Formula, Space group, Theory, "v_drift (electrons, F = 100 kV/cm) [10⁷ cm/s]"
TaCu3Se2S2, "Cmm2, #35", ensemble Monte Carlo (on r2SCAN's valleys corrected by HSE06), 0.34